Simulation summary

At the DFT (r2SCAN) level, the Ca-Zn-In compound Ca<sub>3</sub>Zn<sub>3</sub>In [C2/m, monoclinic] shows an interband ε2 (3 eV) of 6.1 and an interband ε2 (5 eV) of 4.3.
At the DFT (r2SCAN) level, the Ti-Ni-Zn compound Ti<sub>2</sub>NiZn [P4/mmm, tetragonal] shows an interband ε2 (0.5 eV) of 55, an interband ε2 (0.75 eV) of 38, an interband ε2 (1 eV) of 36, an interband ε2 (1.25 eV) of 32, an interband ε2 (1.5 eV) of 20 and an interband ε2 (2 eV) of 18.
At the DFT (r2SCAN) level, ScHfPd3 [C2/m] shows an interband ε2 (3 eV) of 14 and an interband ε2 (5 eV) of 12.
At the DFT (r2SCAN) level, YbCu4Al8 [I4/mmm] shows an interband ε2 (3 eV) of 21 and an interband ε2 (5 eV) of 6.1.